Computed values

1. trigonal Gd2SnI2 (No. 164), at 600 K: r2SCAN+rVV10 median heat-carrier speed in the most thermally conductive direction 1.2 km s⁻¹, median relaxation time τ of the heat carriers in the direction of maximum thermal conductivity 11 ps
2. monoclinic LaSc3S6 (No. 11), at 300 K: DFT-r2SCAN median heat-carrier speed in the most thermally conductive direction 1.9 km s⁻¹, median relaxation time τ of the heat carriers in the direction of maximum thermal conductivity 5.1 ps